When tetragonal CaCu<sub>2</sub>Si<sub>2</sub> (I4/mmm) is calculated with DFT-r2SCAN, the average on-site force constant of Ca is 92 N/m, the average on-site force constant of Cu is 92 N/m and the average on-site force constant of Si is 151 N/m.